Calculated properties

When orthorhombic barium gallium nitride (Ba3Ga2N4) in Pnna, orthorhombic (evaluated at temperature T = 300 K) is calculated with r2SCAN, the frequency at which the normalised accumulated lattice thermal conductivity reaches 50% is 53 cm^-1 and the frequency at which the normalised accumulated lattice thermal conductivity reaches 90% is 257 cm^-1.
We ran r2SCAN on Cu15Si4 in I-43d (at 300 K) and found that its frequency at which the normalised accumulated lattice thermal conductivity reaches 50% is 47 cm^-1 and its frequency at which the normalised accumulated lattice thermal conductivity reaches 90% is 114 cm^-1.
When CsErP2O7 in P21/c (at 300 K) is calculated with r2SCAN, the frequency at which the normalised accumulated lattice thermal conductivity reaches 50% is 34 cm^-1.
When triclinic PdP3O9 in P-1, triclinic (evaluated at temperature T = 600 K) is calculated with r2SCAN, the frequency at which the normalised accumulated lattice thermal conductivity reaches 50% is 55 cm^-1 and the frequency at which the normalised accumulated lattice thermal conductivity reaches 90% is 328 cm^-1.
When LaBiSnO6 in P-31c (at 600 K) is calculated with r2SCAN, the frequency at which the normalised accumulated lattice thermal conductivity reaches 50% is 53 cm^-1 and the frequency at which the normalised accumulated lattice thermal conductivity reaches 90% is 198 cm^-1.
We ran r²SCAN+U on monoclinic zinc cobalt oxide (ZnCo4O8) in C2/m, monoclinic (evaluated at temperature T = 300 K) and found that its frequency at which the normalised accumulated lattice thermal conductivity reaches 50% is 165 cm^-1 and its frequency at which the normalised accumulated lattice thermal conductivity reaches 90% is 360 cm^-1.
When orthorhombic AlBS3 in Cmc21, orthorhombic (evaluated at temperature T = 300 K) is calculated with r²SCAN+rVV10, the frequency at which the normalised accumulated lattice thermal conductivity reaches 50% is 80 cm^-1 and the frequency at which the normalised accumulated lattice thermal conductivity reaches 90% is 216 cm^-1.
When triclinic manganese iron titanium oxide (MnFeTi2O6) in P1, triclinic (evaluated at temperature T = 300 K) is calculated with r²SCAN+U, the frequency at which the normalised accumulated lattice thermal conductivity reaches 50% is 74 cm^-1 and the frequency at which the normalised accumulated lattice thermal conductivity reaches 90% is 204 cm^-1.
When Mg2Ge2As3P in C2 (at 600 K) is calculated with r2SCAN, the frequency at which the normalised accumulated lattice thermal conductivity reaches 50% is 44 cm^-1 and the frequency at which the normalised accumulated lattice thermal conductivity reaches 90% is 109 cm^-1.
When PbSb2Te4 in R-3m (at 300 K) is calculated with r²SCAN+rVV10, the frequency at which the normalised accumulated lattice thermal conductivity reaches 50% is 30 cm^-1 and the frequency at which the normalised accumulated lattice thermal conductivity reaches 90% is 95 cm^-1.
When orthorhombic Al5Sb3Te3 in Pmm2, orthorhombic (evaluated at temperature T = 600 K) is calculated with r²SCAN+rVV10, the frequency at which the normalised accumulated lattice thermal conductivity reaches 50% is 49 cm^-1 and the frequency at which the normalised accumulated lattice thermal conductivity reaches 90% is 95 cm^-1.
We ran r2SCAN on YAuGeS3 in Pnma (at 300 K) and found that its frequency at which the normalised accumulated lattice thermal conductivity reaches 50% is 48 cm^-1 and its frequency at which the normalised accumulated lattice thermal conductivity reaches 90% is 217 cm^-1.
When tetragonal rubidium lithium sulfide (RbLiS) in P4/nmm, tetragonal (evaluated at temperature T = 300 K) is calculated with r2SCAN, the frequency at which the normalised accumulated lattice thermal conductivity reaches 50% is 40 cm^-1 and the frequency at which the normalised accumulated lattice thermal conductivity reaches 90% is 158 cm^-1.
We ran r2SCAN on rhombohedral zinc selenide (ZnSe) in R3m, rhombohedral (evaluated at temperature T = 300 K) and found that its frequency at which the normalised accumulated lattice thermal conductivity reaches 50% is 43 cm^-1 and its frequency at which the normalised accumulated lattice thermal conductivity reaches 90% is 104 cm^-1.
When orthorhombic Sc4BCl6 in Pbam, orthorhombic (evaluated at temperature T = 300 K) is calculated with r2SCAN, the frequency at which the normalised accumulated lattice thermal conductivity reaches 50% is 64 cm^-1 and the frequency at which the normalised accumulated lattice thermal conductivity reaches 90% is 156 cm^-1.
We ran r2SCAN on monoclinic AgSnO(AsO4) in C2/c, monoclinic (evaluated at temperature T = 300 K) and found that its frequency at which the normalised accumulated lattice thermal conductivity reaches 50% is 60 cm^-1 and its frequency at which the normalised accumulated lattice thermal conductivity reaches 90% is 251 cm^-1.